Simulation summary

| Compound | Method | Remark | Result |
|---|---|---|---|
| Pm-3n Mo3Si(100) on Fm-3m ZrC(100) | r2SCAN+rVV10 | - | work of separation 3.88 J/m²; shortest distance across 2.02 Å; contact potential -0.10 eV |
| R-3m Ge4As2Te7(0001) on Fm-3m PbS(111) | r2SCAN+rVV10 | - | work of separation 0.34 J/m²; shortest distance across 3.43 Å |
| orthorhombic BaCO<sub>3</sub> (100) on top of trigonal La<sub>2</sub>O<sub>3</sub> (0001) | r2SCAN+rVV10 | - | work of separation 0.76 J/m²; shortest distance across 2.60 Å; interface dipole -0.65 eV |
| fcc Al (111) on top of AlB2-type ThNi<sub>2</sub> (10-11), lattice match 2 | r2SCAN+rVV10 | - | work of separation 2.95 J/m²; shortest distance across 2.32 Å; contact potential 0.791 eV |
| Fm-3m Au(100) on P42/mnm CoF2(110) | r2SCAN+rVV10 | this method failed a lab check: work of separation | work of separation 0.66 J/m² |
| tetragonal CuGaTe<sub>2</sub> (110) on top of cubic BAs (110) | r2SCAN+rVV10 | - | work of separation 0.859 J/m²; shortest distance across 1.98 Å; interface dipole -0.783 eV |
| Co (0001) deposited on ScPO<sub>4</sub> (100) | r2SCAN+rVV10 | this method failed a lab check: a work of adhesion's change between two substrates | work of separation 0.77 J/m²; work of adhesion (at most twice the metal's surface energy) 0.77 J/m²; contact angle 134 degrees |
| Cr (110) deposited on LiTaO<sub>3</sub> (10−10) | r2SCAN+rVV10 | this method failed a lab check: a work of adhesion's change between two substrates | work of separation 1.88 J/m²; work of adhesion (at most twice the metal's surface energy) 1.88 J/m²; contact angle 114 degrees |
| rutile RuO<sub>2</sub> (100) on top of zinc-blende AlSb (110) | r2SCAN+rVV10 | this method failed a lab check: work of separation | work of separation 1.81 J/m² |
| Pmmn Cu3Ge(100) on Fm-3m PbSe(111) | r2SCAN+rVV10 | this method failed a lab check: work of separation | work of separation 0.53 J/m² |
| fcc Ac (111) on top of hexagonal CaAgP (10-10) | r2SCAN+rVV10 | this method failed a lab check: work of separation | work of separation 2.18 J/m² |
| hcp Lu (0001) on top of cubic Ge (111) | r2SCAN+rVV10 | this method failed a lab check: work of separation | work of separation 2.93 J/m² |